DFT results

Calculations on trigonal rubidium technetium fluoride (Rb₂TcF₆) [P3̄m1] with r2SCAN meta-GGA yield a formation energy relative to the convex hull of 0.0 meV atom⁻¹, a cohesive energy (E_coh) of 4.32 eV/atom and a ρ_calc of 4.31 g/cc.
Calculations on Mg8B5N10I [Imma] with r2SCAN meta-GGA yield a formation energy relative to the convex hull of 13 meV atom⁻¹, a cohesive energy (E_coh) of 5.03 eV/atom, a ρ_calc of 2.42 g/cc and a formation energy with SOC of -1.118 eV/atom.
With r²SCAN+rVV10, we obtain for C14H14MoO6 [P-1] a formation energy relative to the convex hull of 267 meV atom⁻¹, a cohesive energy (E_coh) of 5.02 eV/atom and a ρ_calc of 1.82 g/cc.
Calculations on trigonal GeSb₄Te₆S [P3̄m1] with r²SCAN+rVV10 yield a formation energy relative to the convex hull of 18 meV atom⁻¹, a cohesive energy (E_coh) of 2.92 eV/atom, a ρ_calc of 6.16 g/cc and a formation energy with SOC of -0.129 eV/atom.
Calculations on trigonal cesium sodium manganese chloride (CsNaMnCl₆) [P312] with r²SCAN+U+rVV10 yield a formation energy relative to the convex hull of 85 meV atom⁻¹ and a ρ_calc of 2.47 g/cc.
With r²SCAN+rVV10, we obtain for monoclinic cupric selenite (CuSeO₃) [C2/m] a formation energy relative to the convex hull of 36 meV atom⁻¹, a cohesive energy (E_coh) of 3.87 eV/atom and a ρ_calc of 4.73 g/cc.
Calculations on orthorhombic yttrium nickel nitride (Y₃NiN) [Cmcm] with r2SCAN meta-GGA yield a formation energy relative to the convex hull of 108 meV atom⁻¹, a cohesive energy (E_coh) of 5.19 eV/atom and a ρ_calc of 5.62 g/cc.
With r²SCAN+rVV10, we obtain for triclinic C₁₀H₈ClN₃O₂ [P1̄] a formation energy relative to the convex hull of 376 meV atom⁻¹, a cohesive energy (E_coh) of 4.97 eV/atom and a ρ_calc of 1.55 g/cc.